Simulation summary

Compound & Symmetry & Functional & Result \\
\hline
Cu$_{2}$FeGaO$_{4}$ & P$\bar{3}$m1 & r2SCAN+U & unit-cell volume 89.12 Å³; number of formula units Z 1; volume per atom 11.14 Å³ \\
BiIn$_{2}$Sb & P$\bar{4}$m2 & WC & volume of the conventional unit cell 147.3 Å³; number of formula units Z 1 \\
Sn2C3Si3 & Cm & LDA & volume of the unit cell (16 atoms) 235.0 Å³; volume per atom 14.68 Å³ \\
Al$_{5}$CuTi$_{2}$ & Cmmm & optB88-vdW & unit cell volume (Z = 2) 242.0 Å³ \\
As$_{3}$Ga$_{4}$P & P$\bar{4}$m2 & PBEsol & cell volume (8 atoms) 175.9 Å³; volume per atom 21.98 Å³ \\
BaF$_{4}$Ge & Amm2 & PET-MAD-S 1.6 (machine-learned potential) & unit cell volume 217.8 Å³; number of formula units Z 2 \\
CGaW$_{2}$ & P6$_{3}$/mmc & PBEsol & unit cell volume (8 atoms) 104.7 Å³ \\
Cu$_{2}$GaSc$_{2}$ & Immm & r2SCAN & cell volume V (10 atoms) 168.2 Å³ \\
rutile O$_{2}$Ti & - & PBE+U & unit cell volume (Z = 2) 65.87 Å³ \\
Ga2Al3As5 & R3m & GFN1-xTB (tight binding) & unit cell volume (hexagonal axes) 677.5 Å³; number of atoms in the cell 30 \\
GaSb & - & PBEsol & volume of the unit cell (8 atoms) 228.3 Å³ \\
B$_{2}$Fe$_{2}$In & Cmmm & r2SCAN & cell volume V 104.1 Å³; number of atoms in the cell 10 \\